Task: estimate the r2SCAN shifted to the HSE06 gap with spin–orbit coupling result for monoclinic Rb2UO2Cl4 [C2/m].
Answer: threshold energy for direct absorption of 1 per micrometer 3.96 eV, calculated absorption onset energy minus bandgap 0.16 eV, threshold energy for direct absorption of 10 per micrometer 4.34 eV, α_direct at λ = 589 nm 0.00 per μm and theoretical maximum power conversion efficiency of a 0.5 μm thick solar cell from direct absorption 0.1 %

Task: estimate the HSE result for triclinic Er2(C2O4)(HPO3)2·4H2O [P-1] (remark: 4f levels left out).
Answer: calculated Eg (direct) 5.67 eV

Q: What does r2SCAN+rVV10 give for tetragonal cobalt(II) telluride [P4/nmm]?
A: The volume dependence of the magnetic moment, ∂ln m/∂ln V is 1.18 and the bulk modulus is 30.3 GPa.

Task: estimate the r²SCAN result for Ca2B6O11 [P21/c].
Answer: energy above the convex hull 0.0 meV/atom, cohesive energy per atom 6.68 eV/atom and ρ 2.89 g/cc

Q: What does revTPSS give for monoclinic SbB3O6 [C2] (remark: doubtful: it includes the strain energy of another functional's geometry)?
A: The formation energy from the elements is -2.1 eV/atom.

Task: estimate the r²SCAN result for hexagonal rubidium phosphide [P6/mmm].
Answer: ρ 2.163 g/cc, avg. NN distance rNN 3.461 angstrom, lattice constant a 6.143 angstrom, c 6.751 angstrom and mean radius of the first coordination shell around the rubidium site 3.522 angstrom

Task: estimate the r2SCAN+rVV10 result for tetragonal La16Pd15ZnSb32 [I-42m].
Answer: total magnetic moment per atom 0.0 μB/atom

Task: estimate the r2SCAN+rVV10 result for hexagonal ruthenium(III) bromide [P6_3/mcm].
Answer: spectral extent of optical hyperbolicity 0.54 eV and average interband ε₂ between 800 and 2500 nm 0.81

Task: estimate the r²SCAN result for a rhombohedral SrSn3(10-11) slab [R-3m] (top layer Sr, then Sn).
Answer: direction-averaged surface stress (tensile positive) 0.5 N/m

Q: What does DFT-LDA give for monoclinic MgZnGe2O6 [C2/c] (remark: doubtful: it includes the strain energy of another functional's geometry)?
A: The energy of mixing ΔE_mix (reference states: MgGeO3 and ZnGeO3, both in space group C2/c) is -1.381 meV/atom.

Task: estimate the r²SCAN result for orthorhombic HfZr14Ti [Amm2].
Answer: EFG tensor eigenvalue Vzz for Hf -4.25 ×10²¹ V/m², quadrupole asymmetry parameter for hafnium 0.15, magnitude of e²qQ/h at the Hf site 346 MHz, highest pure quadrupole resonance frequency of hafnium 74.0 MHz, EFG tensor eigenvalue Vzz for Ti 0.60 ×10²¹ V/m² and quadrupole asymmetry parameter for titanium 0.98

Task: estimate the r²SCAN result for trigonal Sr6Pt2Ag [P-31m].
Answer: N(EF) with SOC 0.54 per eV per atom

Task: estimate the r²SCAN result for hexagonal CuZn5 [P-62m] (remark: metallic, and in good metals electrons carry most of the heat).
Answer: Pugh's ductility index (B/G) 1.75, speed of sound (longitudinal) 4.88 km/s, transverse sound velocity 2.78 km/s, average sound velocity 3.09 km/s, Debye temperature (ΘD) 387 K and minimum lattice thermal conductivity 1.0 W/m-K

Task: estimate the PET-MAD-S 1.6 (machine-learned potential) result for rhombohedral In5Al2As5Sb2 [R3m].
Answer: isotropic shear modulus μ (Hill approximation) 25.08 GPa, Young's modulus E in the Hill approximation 65.16 GPa, c11 91.90 GPa, c12 37.17 GPa, c13 31.11 GPa and c33 104.0 GPa

Q: What does r2SCAN with spin–orbit coupling give for triclinic C16H22N2O4S [P1]?
A: The spin splitting ΔEVB is 0.00 meV and the spin-splitting energy ΔE (CB) is 0.00 meV.

Task: estimate the r2SCAN+rVV10 with HSE06 band edges result for C2221 Y3TaO7(100) on Pm-3m CsBr(110).
Answer: VBO (Y3TaO7 relative to CsBr) 0.0960 eV and CBO (Y3TaO7 relative to CsBr) -0.405 eV

Task: estimate the r²SCAN result for a neutral ruthenium vacancy (V_{Ru}) in tetragonal YRuIn5 [P4/mmm] (pure-element reservoirs, 28-atom supercell).
Answer: E_f 0.6 eV

Q: What does HSE give for a substitutional chlorine impurity at the oxygen site (Cl_{O}) in O1-nickel dioxide?
A: The donor level (0/1+) above Ev is 1.15 eV, the donor level (0/1+) below Ec is 1.33 eV, the acceptor level (1−/0) above Ev is 2.12 eV and the acceptor level (1−/0) below Ec is 0.37 eV.

Task: estimate the GGA-PBEsol result for tetragonal Li2PbGeS4 [I-42m].
Answer: highest phonon frequency at q = 0 for the cell used in the calculation 391.5 cm⁻¹

Q: What does r2SCAN+rVV10 give for FrK2TaTe4 [I-42m]?
A: The conduction-band effective mass is 0.86 m₀.

Q: What does r²SCAN give for tetragonal Cs2TlCu2F7 [I4/mmm]?
A: The N(EF) with SOC is 0.14 per eV per atom.

Q: What does r²SCAN give for orthorhombic Nb2VB4 [Immm]?
A: The density of electronic states at εF is 0.37 per eV per atom.

Task: estimate the SevenNet-0 (machine-learned potential) result for monoclinic BaCuMnSe3 [P2_1/m].
Answer: cell volume per atom 24 A^3/atom

Q: What does HSE06 with spin–orbit coupling give for positive charge carriers (holes) in tetragonal magnesium germanium nitride [I-42d]?
A: The thermoelectric power (TEP) at room temperature with doping of 1e+18 per cubic centimetre is 557 uV/K, the thermoelectric power (TEP) at room temperature with doping of 1e+19 per cubic centimetre is 367 uV/K, the thermoelectric power (TEP) at room temperature with doping of 1e+20 per cubic centimetre is 217 uV/K and the thermoelectric power (TEP) at room temperature with doping of 1e+21 per cubic centimetre is 111 uV/K.